Simulation summary

Within r2SCAN, intermetallic CaIn7 (Fm-3m) is found to have a ρ_ph(300 K) along the best-conducting direction (r2SCAN) of 22.40 micro-ohm cm, a resistivity ratio of the least conductive to the most conductive direction at the r2SCAN level of 1.00, a r2SCAN electron-phonon resistivity at 77 K in the Ziman approximation of 5.22 micro-ohm cm, a r2SCAN phonon-limited TCR at 300 K of 0.338 % per K, a Drude relaxation time at 300 K (r2SCAN) of 3.8 fs and a plasma energy ħω_p (r2SCAN) of 7.62 eV.
Within r2SCAN, W3Mo4 (I4/mmm) is found to have a ρ_ph(300 K) along the best-conducting direction (r2SCAN) of 6.47 micro-ohm cm.
Within r2SCAN, V2CH (P3m1) is found to have a ρ_ph(300 K) along the best-conducting direction (r2SCAN) of 11.29 micro-ohm cm, a resistivity ratio of the least conductive to the most conductive direction at the r2SCAN level of 1.09, a r2SCAN electron-phonon resistivity at 77 K in the Ziman approximation of 0.67 micro-ohm cm, a r2SCAN phonon-limited TCR at 300 K of 0.468 % per K, a Drude relaxation time at 300 K (r2SCAN) of 18.1 fs and a plasma energy ħω_p (r2SCAN) of 4.75 eV.